formula & symmetry & functional & result \\
\hline
lithium aluminum molybdenum oxide Li$_{2}$AlMoO$_{4}$ & #13 & r2SCAN+U & volume of the conventional unit cell (16 atoms) 146.2 Å³ \\
octahydridosilsesquioxane (H$_{2}$O$_{3}$Si$_{2}$) & - & DFT (LDA) & volume of the conventional unit cell (hexagonal axes) 956.7 Å³; number of atoms in the cell 84 \\
cesium neptunium bromide Cs$_{2}$NpBr$_{6}$ & #225 & r2SCAN+U & volume of the conventional unit cell (36 atoms) 1403 Å³; volume per atom 38.96 Å³ \\
Hf5GaSn3 & P63/mcm & MACE-MPA-0 (machine-learned potential) & volume of the conventional unit cell (Z = 2) 373.9 Å³; volume per atom 20.77 Å³ \\
tin silicide SnSi$_{3}$ & #160 & PET-OMAD-S (machine-learned potential) & volume of the conventional unit cell (hexagonal axes) 558.8 Å³; number of formula units Z 6 \\
yttrium lutetium boride YLu$_{3}$B$_{4}$ & #8 & DFT-r2SCAN & volume of the conventional unit cell (Z = 2) 272.7 Å³ \\
intermetallic CrCo$_{2}$ & #62 & DFT-HSE06 & volume of the conventional unit cell 121.1 Å³; number of formula units Z 4 \\
CuInSiTe$_{4}$ & #82 & DFT-HSE06 & volume of the conventional unit cell (14 atoms) 446.2 Å³ \\
HoLuS3 & R32 & r2SCAN+rVV10 & volume of the conventional unit cell (hexagonal axes) 753.6 Å³; number of atoms in the cell 30 \\
cesium palladium sulfide Cs$_{2}$PdS$_{2}$ & #71 & WC & volume of the conventional unit cell (Z = 2) 280.3 Å³ \\
lead strontium zirconium oxide Pb$_{2}$SrZr$_{3}$O$_{9}$ & #123 & DFT-PBE & volume of the conventional unit cell (Z = 1) 219.3 Å³ \\
CdIn3Sb4 & P-43m & DFT-PBEsol & volume of the conventional unit cell 273.0 Å³; number of atoms in the cell 8 \\
As$_{3}$In$_{5}$S$_{3}$ & #25 & PET-OMAD-S (machine-learned potential) & volume of the conventional unit cell 310.8 Å³; number of atoms in the cell 11; volume per atom 28.26 Å³ \\
intermetallic BaPdZn$_{2}$ & #166 & DFT-PBEsol & volume of the conventional unit cell (hexagonal axes) 279.3 Å³; number of atoms in the cell 12; volume per atom 23.27 Å³ \\
lead zirconium nitride PbZrN$_{2}$ & #129 & CHGNet 0.3.0 (machine-learned potential) & volume of the conventional unit cell (8 atoms) 135.8 Å³; volume per atom 16.98 Å³ \\
SnGeSe2 & Pmn21 & r2SCAN+rVV10 & volume of the conventional unit cell (8 atoms) 203.6 Å³ \\
V5WRu4 & P4/mmm & DFT-PBEsol & volume of the conventional unit cell 133.3 Å³; number of atoms in the cell 10 \\
TbGa & Cmcm & DFT-PBE & volume of the conventional unit cell (8 atoms) 195.1 Å³; volume per atom 24.39 Å³ \\
intermetallic RhPt$_{2}$Zn & #12 & MACE-MPA-0 (machine-learned potential) & volume of the conventional unit cell 117.7 Å³; number of atoms in the cell 8 \\
intermetallic Sc$_{3}$MgCo$_{2}$ & #123 & DFT-r2SCAN & volume of the conventional unit cell 110.2 Å³; number of formula units Z 1 \\
calcium pyrovanadate (Ca$_{2}$V$_{2}$O$_{7}$) & #12 & DFT-r2SCAN & volume of the conventional unit cell 323.4 Å³; number of atoms in the cell 22 \\
ClO$_{4}$Sb$_{2}$Sc & #123 & DFT (LDA) & volume of the conventional unit cell 110.3 Å³; number of atoms in the cell 8; volume per atom 13.78 Å³ \\
intermetallic Mg$_{6}$LuHf & #187 & DFT-PBEsol & volume of the conventional unit cell (8 atoms) 178.5 Å³ \\
Ge$_{2}$O$_{6}$Ti & #136 & DFT-r2SCAN & volume of the conventional unit cell 174.6 Å³; number of formula units Z 2 \\
GeSi$_{7}$ & #115 & DFT-r2SCAN & volume of the conventional unit cell 163.2 Å³; number of formula units Z 1 \\
strontium palladium fluoride SrPdF$_{4}$ & #140 & revPBE & volume of the conventional unit cell (Z = 4) 394.8 Å³ \\
calcium peroxide (CaO$_{2}$) & #15 & WC & volume of the conventional unit cell (Z = 4) 145.9 Å³ \\
sodium orthotitanate (Na$_{4}$TiO$_{4}$) & #2 & r2SCANh & volume of the conventional unit cell (18 atoms) 248.8 Å³ \\
ZnNi2O4 & Imma & r2SCAN+U & volume of the conventional unit cell 284.5 Å³; number of formula units Z 4 \\
MnPS3 & C2/m & rev-vdW-DF2 & volume of the conventional unit cell (Z = 4) 398.6 Å³ \\
Bi$_{4}$Br$_{2}$O$_{9}$Te$_{2}$ & #99 & r2SCAN+rVV10 & volume of the conventional unit cell 282.4 Å³; number of formula units Z 1 \\
Ca2N2S & C2/c & DFT-PBEsol & volume of the conventional unit cell 336.5 Å³; number of formula units Z 4 \\